Simulation summary

formula  space group  case  method  result
Gd1 O9 Ta3  C2/m, No. 12  evaluated at temperature T = 600 K  DFT (r2SCAN)  lattice thermal conductivity (a) 2.6 W/(m K); lattice thermal conductivity (b) 3.3 W/(m K); lattice thermal conductivity (c) 2.6 W/(m K)
Ti1.5Zr0.5InN  P6_3/mmc, No. 194  statistically disordered mixed crystal  DFT (r2SCAN)  mixing energy 27.5 meV/atom; interaction parameter 0.293 eV per shared site; density 6.75 g/cm³; volume above Vegard's law 0.6 %
Ca3Al2N4  Pnna  -  hybrid DFT (HSE06)  calculated band gap 3.63 eV
Al1 Au6 Ga2  P-62m, No. 189  -  DFT (r2SCAN)  colour CIELAB (L*) 92; colour CIELAB (a*) -1; colour CIELAB (b*) 1; colour CIELAB (C*) 2
ordered Cd0.75Hg0.25S0.5Se0.5  R3m, No. 160  -  Stillinger-Weber (force field)  lowest optical phonon at the zone centre (negative if imaginary) 46.41 cm⁻¹
L12 ScPt3  -  -  RPBE  magnetic moment 0.00 μB/atom
Nb2FeGe2  C2/m  -  DFT (r2SCAN)  states at the Fermi level per eV per atom of its element (Nb 4d) 0.56; states at the Fermi level per eV per atom of its element (Fe 3d) 0.75; states at the Fermi level per eV per atom of its element (Ge 4s) 0.008; states at the Fermi level per eV per atom of its element (Ge 4p) 0.066
SrCu3As2  C2/m  (111) surface  DFT (r2SCAN)  work function 4.00 eV